Q: What does r²SCAN+rVV10 give for FeY7Cl12 in R-3?
A: The single-crystal elastic constant C11 is 44.0 GPa, the single-crystal elastic constant C12 is 19.9 GPa, the single-crystal elastic constant C13 is 13.4 GPa, the single-crystal elastic constant C33 is 23.1 GPa, the single-crystal elastic constant C44 is 14.5 GPa and the single-crystal elastic constant C14 is 5.0 GPa.

Task: estimate the DFT-r2SCAN result for Ni9ZnSi2 in P4/mmm.
Answer: single-crystal elastic constant C11 318 GPa, single-crystal elastic constant C12 173 GPa, single-crystal elastic constant C13 175 GPa, single-crystal elastic constant C33 313 GPa, single-crystal elastic constant C44 143 GPa and single-crystal elastic constant C66 142 GPa

Q: What does DFT-r2SCAN give for MgZrRuRh in P4mm?
A: The single-crystal elastic constant C11 is 275 GPa, the single-crystal elastic constant C12 is 108 GPa, the single-crystal elastic constant C13 is 89.2 GPa, the single-crystal elastic constant C33 is 244 GPa, the single-crystal elastic constant C44 is 57.2 GPa and the single-crystal elastic constant C66 is 77.1 GPa.

Q: What does DFT-r2SCAN give for NbCa5N5 in Cm?
A: The single-crystal elastic constant C46 is 5.9 GPa.

Task: estimate the r²SCAN+U result for cobalt arsenate (Co3(AsO4)2) in P21/c.
Answer: single-crystal elastic constant C11 197 GPa, single-crystal elastic constant C12 77.7 GPa, single-crystal elastic constant C13 83.0 GPa, single-crystal elastic constant C22 131 GPa, single-crystal elastic constant C23 76.9 GPa and single-crystal elastic constant C33 168 GPa

Task: estimate the DFT-r2SCAN result for Pd9Al2Sb in P4/mmm.
Answer: single-crystal elastic constant C11 216 GPa, single-crystal elastic constant C12 155 GPa, single-crystal elastic constant C13 156 GPa, single-crystal elastic constant C33 214 GPa, single-crystal elastic constant C44 79.5 GPa and single-crystal elastic constant C66 79.8 GPa

Q: What does DFT-r2SCAN give for cadmium phosphite (CdHPO3) in R-3?
A: The single-crystal elastic constant C11 is 99.5 GPa, the single-crystal elastic constant C12 is 52.9 GPa, the single-crystal elastic constant C13 is 51.2 GPa, the single-crystal elastic constant C33 is 97.2 GPa, the single-crystal elastic constant C44 is 28.5 GPa and the single-crystal elastic constant C14 is -8.9 GPa.

Task: estimate the DFT-r2SCAN result for MgRh2Ga5 in Immm.
Answer: single-crystal elastic constant C44 49.7 GPa, single-crystal elastic constant C55 34.1 GPa and single-crystal elastic constant C66 40.4 GPa